r2SCAN predicts that ordered Ba0.25Sr0.75CdIn in No. 6 has an average distance from the Cd site to its first coordination shell of 3.013 Å.